Simulation summary

- Ti2GeC MAX phase (P63/mmc): vdW-DF3-opt2 effective isotropic shear modulus μ 111 GPa, Young's modulus (isotropic average) 271 GPa, isotropic Poisson's ratio 0.223, elastic stiffness coefficient c11 296 GPa, elastic stiffness coefficient c12 81.0 GPa, elastic stiffness coefficient c13 103 GPa
- trigonal LaScMoO6 (#149): r²SCAN (remark: signs depend on the cell's orientation) SHG coefficient d22 -2.79 pm/V
- Ruddlesden-Popper SrSm2Al2O7: r²SCAN0 (remark: 4f moments left out) magnetic moment 0.00 μB/atom
- rhombohedral InHfTe2 (#160): r²SCAN+rVV10 real part of the dielectric function at 633 nm 1.9, dielectric loss factor ε″ at 633 nm wavelength 9.7
- film of crystalline Ti3HfC4 on a-HfO2, with 4.5 interfacial O atoms per nm²: r²SCAN (remark: a learned potential made the glass; this method failed its lab check) Φm,eff 3.587 eV
- triclinic C28H14I2N4 (#2): rVV10 formation energy per atom 0.00 eV per atom
- triclinic CH5PO3N2 (#2): r²SCAN+rVV10 distance to the convex hull 95 meV atom⁻¹, cohesion energy 4.38 eV per atom, ρ 1.99 g/cc
- monoclinic Pr3AsS5Cl2 (#9): r²SCAN E(VB) − E(VB−1) 0.00 eV
- monoclinic ScPO4·2H2O (#14): r²SCAN ν of the strongest IR band 3269 cm^-1, intensity of the strongest IR band 1528 km/mol, total infrared intensity 13158 km/mol, highest polar LO phonon frequency 3568 cm^-1
- Rb3GaSb2 (Ibam): r²SCAN+rVV10 formation energy per atom -0.52 eV per atom
- BaMnBr6 (C2/c): r²SCAN+U+rVV10 shifted to the HSE06 gap theoretical optical absorption onset relative to Eg 0.12 eV, E_onset (direct absorption, α = 10/μm) 1.23 eV, 589 nm absorption coefficient due to k-conserving transitions 20 per μm, ideal solar cell efficiency η (thickness L = 0.5 μm, direct absorption) 23.9 %
- amorphous Si52B48 oxynitride with 21% N: r²SCAN+rVV10 (remark: a learned potential made the glass) mean Born effective charge (BEC) on boron atoms 2.07 e, mean Born effective charge (BEC) on nitrogen atoms -1.85 e, mean Born effective charge (BEC) on oxygen atoms -1.64 e, mean Born effective charge (BEC) on silicon atoms 3.22 e
- monoclinic C4O2SCl4 (#15): r²SCAN+rVV10 shifted to the HSE06 gap n∞ 1.81, electronic part of the relative permittivity (εel) 3.29, n at 589 nm 1.88, double refraction at long wavelengths 0.348, birefringence at a wavelength of 589 nm 0.404, Abbe number 14
- monoclinic In2Ge3Sb2 (#6): r²SCAN+rVV10 signed distance to the hull of all other phases (positive above) 58 meV atom⁻¹, cohesion energy 3.35 eV per atom, DOS at the Fermi level 0.03 per eV per atom
- fingerite (Cu11V6O26): r²SCAN+U formation energy per atom -1.56 eV per atom
- trigonal HfNbSi2C4 (#156), (0001) plane strained biaxially by -1.5%: HSE06 density of states within about 0.2 eV of the Fermi energy 0.348 states/eV per atom, elastic strain energy 6.617 meV atom⁻¹, average of the two in-plane principal stresses (tension taken as positive) -5.793 GPa